Q: What does r²SCAN give for triclinic Sc15W16MoN48 [P1, No. 1]?
A: The cell volume V is 925.6 Å³ and the number of formula units Z is 1.

Q: What does r²SCAN give for hexagonal CaPt2Au3 [P6/mmm, No. 191]?
A: The cell volume V is 117.7 Å³ and the number of formula units Z is 1.

Task: estimate the r²SCAN result for orthorhombic Ce3CoGe3 [Imm2, No. 44].
Answer: cell volume V 323.4 Å³ and number of formula units Z 2

Task: estimate the SCAN result for orthorhombic HfSnO4 [Cmmm, No. 65].
Answer: unit cell volume (Z = 2) 146.3 Å³